Calculated properties

Compound & Space group & Theory & ni(600 K) [per cm³] & ni(900 K) [per cm³] \\
\hline
CuPt2S4 & P2/m & HSE06 + spin-orbit coupling & 4.4e+15 & 3e+17 \\